Computed values

## CrTi2O6 in C2/m
r²SCAN+U results
total magnetic moment: 2.00 μB per formula unit